## VSi2O6 (Pbca, No. 61)
r²SCAN+U results
conventional cell volume (Z = 8): 812.2 Å³
volume per atom: 11.28 Å³

## rock salt titanium mononitride
r2SCAN results
conventional cell volume: 76.23 Å³
number of atoms in the cell: 8

## WNaF6 (P-1, No. 2)
r²SCAN+U+rVV10 results
unit cell volume (Z = 1): 111.6 Å³

## YInPo2 (R-3m, No. 166)
PBEsol results
volume of the unit cell (hexagonal axes): 409.5 Å³
number of atoms in the cell: 12

## Al2Ba6O9 (I4/m, No. 87)
r²SCAN+rVV10 results
unit cell volume (34 atoms): 591.6 Å³
volume per atom: 17.40 Å³

## plutonium monosulfide (Fm-3m, No. 225)
MACE-MPA-0 (machine-learned potential) results
unit-cell volume (Z = 4): 175.6 Å³
volume per atom: 21.95 Å³

## SrBa2Sb2 (P-3m1, No. 164)
LDA results
unit cell volume (Z = 1): 198.7 Å³

## Nb5B3C (Amm2)
r2SCAN results
unit-cell volume (Z = 4): 445.3 Å³

## Zn2Mg2Ba (Cmmm, No. 65)
PET-OMat-S (machine-learned potential) results
volume of the conventional unit cell: 265.2 Å³
number of atoms in the cell: 10

## Ge7Si5 (C2, No. 5)
r2SCAN results
unit cell volume (Z = 2): 517.6 Å³

## MnVLaP2 (I-4m2, No. 119)
PET-OMat-S (machine-learned potential) results
cell volume V: 175.0 Å³
number of atoms in the cell: 10

## V2YGdO8 (I-4m2, No. 119)
r2SCAN results
unit cell volume (24 atoms): 324.7 Å³
volume per atom: 13.53 Å³

## Mo2WTiSi8 (P4/mmm, No. 123)
MS0 results
volume of the unit cell (Z = 1): 162.6 Å³

## InKCs2Br2Cl2 (P2/m, No. 10)
LDA results
volume of the unit cell (Z = 1): 284.3 Å³

## Mg2GeO4 (I-42m)
OFR2 results
unit cell volume (Z = 2): 185.0 Å³
volume per atom: 13.22 Å³

## Mn2V6Ti (C2/m, No. 12)
r2SCAN results
conventional cell volume (Z = 2): 231.1 Å³